Computed values

YMn3C (Pm-3m) by r2SCAN → unit cell volume 72.90 Å³, number of formula units Z 1
Y2Th2O7 (R-3m) by r2SCAN → volume of the conventional unit cell (hexagonal axes) 467.9 Å³, number of atoms in the cell 33
K2Si4O9 (P63/m) by PBEsol → unit-cell volume 363.0 Å³, number of atoms in the cell 30
Mn2PtNi9 (Cmmm) by SevenNet-0 (machine-learned potential) → unit cell volume (24 atoms) 275.9 Å³
In4BN2Sb3 (R3m) by r²SCAN+D3(BJ)-ATM → volume of the conventional unit cell (hexagonal axes) 670.6 Å³, number of formula units Z 3
In3AlN3As (R3m) by PBE → unit cell volume (hexagonal axes, 24 atoms) 415.5 Å³
Cd2HgSnTe4 (P1) by LDA → conventional cell volume 254.5 Å³, number of atoms in the cell 8, volume per atom 31.82 Å³
ZrVC (Cmmm) by PBEsol → unit-cell volume 163.1 Å³, number of formula units Z 4
KUBr6 (R-3) by r²SCAN+rVV10 → unit cell volume (hexagonal axes, Z = 3) 814.3 Å³
Ag2Cu3Al8 (Cmmm) by PBEsol → conventional cell volume (Z = 2) 415.8 Å³, volume per atom 15.99 Å³
Bi2S2Te (C2/m) by vdW-DF2 → cell volume V 325.2 Å³, number of formula units Z 2
Si5C (Fmmm) by r2SCAN → cell volume V 864.7 Å³, number of formula units Z 8, volume per atom 18.01 Å³
K2Sn2S5 (C2/c) by r²SCAN0 → volume of the unit cell 955.8 Å³, number of formula units Z 4, volume per atom 26.55 Å³
Y4O4TeSe (Cmmm) by PBE → unit cell volume 373.6 Å³, number of formula units Z 2
AlB7P8 (P-6m2) by GFN1-xTB (tight binding) → cell volume V 274.5 Å³, number of atoms in the cell 16
RhSi2 (Fm-3m) by PET-MAD-S 1.6 (machine-learned potential) → cell volume V (Z = 4) 180.7 Å³, volume per atom 15.05 Å³
SrAgBi (P4/nmm) by r²SCAN+rVV10 → conventional cell volume (Z = 2) 175.6 Å³
antiperovskite Sr3SnO (Pm-3m) by OFR2 → conventional cell volume (Z = 1) 133.4 Å³
Ta2TiN3 (Amm2) by r2SCAN → unit cell volume 125.4 Å³, number of formula units Z 2
SnZrO3 (Amm2) by r2SCAN → volume of the conventional unit cell (10 atoms) 145.6 Å³, volume per atom 14.56 Å³
Ti4Co2Al5 (P2/m) by MACE-MPA-0 (machine-learned potential) → conventional cell volume 166.2 Å³, number of formula units Z 1
Pd3Hg5Te (Pnma) by r²SCAN+rVV10 → unit-cell volume (Z = 4) 772.2 Å³
KTaW5S12 (Pm) by r²SCAN+rVV10 → unit cell volume (Z = 1) 433.2 Å³
SnSiC (P-3m1) by PBEsol → unit cell volume 106.0 Å³, number of formula units Z 2
wurtzite zinc oxide (P6_3mc) by PBEsol → cell volume 47.44 Å³, number of formula units Z 2, volume per atom 11.86 Å³
CsGaHP3O10 (P2/c) by r2SCAN → unit cell volume 464.0 Å³, number of formula units Z 2, volume per atom 14.50 Å³
Heusler FeCo2Ge by HSE06 → volume of the unit cell 187.0 Å³, number of atoms in the cell 16, volume per atom 11.69 Å³
CsCl-type SbIn by revPBE → volume of the conventional unit cell 55.76 Å³, number of atoms in the cell 2, volume per atom 27.88 Å³
Zr4Fe3RuCo16 (P-43m) by PBEsol → volume of the conventional unit cell (24 atoms) 294.9 Å³
B1 scandium nitride by LAK → unit cell volume 93.58 Å³, number of atoms in the cell 8, volume per atom 11.70 Å³
calcium chloride (CaCl2) (Fm-3m) by PET-MAD-S 1.6 (machine-learned potential) → unit-cell volume (12 atoms) 300.8 Å³
SrMnGe (P4/nmm) by PBEsol → unit cell volume (6 atoms) 142.4 Å³, volume per atom 23.73 Å³